DFT (r2SCAN) gives Rh₃InGeSe₂ (R3̄m) a calculated direct gap Eg^dir of 0.29 eV.

hybrid DFT (HSE06) gives BiCl3 (P63/mmc) a calculated direct gap Eg^dir of 4.49 eV.

r²SCAN+rVV10 gives Ba2AsI (R-3m) a calculated direct gap Eg^dir of 1.39 eV.

As measured, Y2Ti2O7 (Fd-3m) has a density of 5.03 g/cm³ (pyrochlore, directly measured density). PBE0 gives pyrochlore yttrium dititanate a calculated direct gap Eg^dir of 5.30 eV and a D_calc of 5.02 g/cc.

HSEsol predicts that NaCuAl2Te4 (I-4) has a calculated direct gap Eg^dir of 2.27 eV and a D_calc of 4.52 g/cc.

hybrid DFT (HSE06) gives orthorhombic perovskite rubidium niobate a calculated direct gap Eg^dir of 4.47 eV.

hybrid DFT (HSE06) gives zinc dichloride (Pnnm) a calculated direct gap Eg^dir of 4.77 eV.

hybrid DFT (HSE06) gives BeClF (I-4) a calculated direct gap Eg^dir of 7.76 eV.